Calculated properties

crystal & space group & functional & result \\
\hline
tetragonal NbGe$_2$ (niobium digermanide) & I4/mmm & PET-OMAD-S (machine-learned potential) & absolute entropy at 298.15 K 96.12 J/(mol K) \\
ScZrCo10 & Pmmm & r²SCAN & energy above hull (E$_{hull}$) 59 meV atom⁻¹; atomization energy per atom 4.84 eV atom⁻¹; Fermi-level density of states 0.85 per eV per atom; bare electronic specific heat coefficient γ 24.1 mJ/(mol K²); density 7.76 g cm⁻³ \\